Simulation summary

crystal; functional; energy relative to the diamond structure [meV/atom]
2H-Si; r²SCAN; 12.82